First-principles data

Within PBEsol, La7Ni3 (P63mc, no. 186) is found to have a volume of the unit cell (Z = 2) of 534.9 Å³.
TiMnTe4 (C2/m, no. 12) was studied in r2SCAN+rVV10, where its cell volume (12 atoms) equals 326.6 Å³ and its volume per atom equals 27.22 Å³.
Within HSE06, KNbO3 (Pm-3m, no. 221) is found to have a volume of the conventional unit cell of 63.05 Å³ and a number of formula units Z of 1.
Within PBEsol, C40 VGe2 is found to have a cell volume V of 128.0 Å³ and a number of atoms in the cell of 9.
Ra2SiO4 (P-3m1, no. 164) was studied in r²SCAN, where its unit-cell volume equals 256.6 Å³ and its number of formula units Z equals 2.
Within PBEsol, Cs3RbNa2Sb2 (P3m1, no. 156) is found to have a cell volume V of 343.1 Å³ and a number of atoms in the cell of 8.
Within MACE-MPA-0 (machine-learned potential), AgGaO2 (P3m1, no. 156) is found to have a volume of the conventional unit cell of 55.41 Å³ and a number of formula units Z of 1.
Within PET-OMat-S (machine-learned potential), TiSiC2 (P3m1) is found to have a cell volume V (4 atoms) of 47.48 Å³ and a volume per atom of 11.87 Å³.
Within PBE, CsKSi2H6 (R-3m, no. 166) is found to have a unit cell volume (hexagonal axes, 30 atoms) of 653.1 Å³ and a volume per atom of 21.77 Å³.
Within r²SCAN, SrCaAgMg (Pm, no. 6) is found to have a cell volume of 261.6 Å³, a number of atoms in the cell of 8 and a volume per atom of 32.70 Å³.
Within r²SCAN, HfNbGa6 (P4/mmm, no. 123) is found to have a cell volume V of 129.6 Å³, a number of formula units Z of 1 and a volume per atom of 16.20 Å³.
Within PBE, HfMn2 (Fd-3m, no. 227) is found to have a cell volume (24 atoms) of 339.6 Å³.
LaAuGa2 (R-3m, no. 166) was studied in HSE12s, where its unit-cell volume (hexagonal axes) equals 269.3 Å³ and its number of formula units Z equals 3.
Within PBEsol, Sr2SbVO6 (Fm-3m) is found to have a unit cell volume (40 atoms) of 495.4 Å³.
Na3HO (R3c, no. 161) was studied in r²SCAN, where its volume of the unit cell (hexagonal axes, 30 atoms) equals 469.5 Å³.
K2NiSb2 (Cmcm, no. 63) was studied in r²SCAN, where its unit cell volume equals 625.0 Å³ and its number of atoms in the cell equals 20.
Within PET-OMAD-S (machine-learned potential), ZnCdP4 (F222) is found to have a cell volume V of 475.4 Å³ and a number of formula units Z of 4.
W2C (Pbcn) was studied in PBEsol, where its unit cell volume equals 147.6 Å³ and its number of atoms in the cell equals 12.
MoIr3 (P63/mmc, no. 194) was studied in SOGGA11, where its volume of the conventional unit cell (Z = 2) equals 115.8 Å³.
NbAgGe2 (P4/nmm, no. 129) was studied in BEEF-vdW, where its unit cell volume (8 atoms) equals 138.4 Å³.
Ba2NiMoSe6 (Fm-3m, no. 225) was studied in PBEsol, where its unit cell volume (40 atoms) equals 951.0 Å³.
KBaAs (F-43m, no. 216) was studied in r²SCAN, where its unit cell volume equals 475.3 Å³ and its number of formula units Z equals 4.
BiF5 (P63/mmc) was studied in r2SCAN+D3(BJ) (remark: doubtful), where its conventional cell volume (Z = 2) equals 203.1 Å³.
Within PET-OMAD-S (machine-learned potential), Ga3AlN4 (P3m1, no. 156) is found to have a volume of the conventional unit cell of 89.25 Å³, a number of formula units Z of 1 and a volume per atom of 11.16 Å³.
LiBSe2 (Cm, no. 8) was studied in PBE (remark: doubtful: it relaxed to a cell whose proportions differ from the given one's by over 8%), where its unit-cell volume (8 atoms) equals 181.0 Å³.
tetragonal Nb4N3 was studied in r²SCAN, where its unit cell volume equals 166.5 Å³ and its number of formula units Z equals 2.
Within r²SCAN, MgPd3Au2 (P-62m, no. 189) is found to have a conventional cell volume of 95.94 Å³ and a number of formula units Z of 1.
GeC3O8 (C2, no. 5) was studied in MACE-MPA-0 (machine-learned potential), where its unit cell volume (Z = 2) equals 226.0 Å³.
L21 Ni2MnSn was studied in rev-vdW-DF2, where its cell volume V (16 atoms) equals 217.6 Å³.
Within MACE-MPA-0 (machine-learned potential), MgCdZn4O6 (P2/m, no. 10) is found to have a volume of the unit cell (Z = 1) of 128.3 Å³ and a volume per atom of 10.69 Å³.
TaNbCo4Al6 (I4/mmm, no. 139) was studied in HSE06, where its cell volume V equals 308.8 Å³ and its number of formula units Z equals 2.
Within PBEsol, In7GaP5As3 (P3m1, no. 156) is found to have a conventional cell volume of 411.6 Å³ and a number of formula units Z of 1.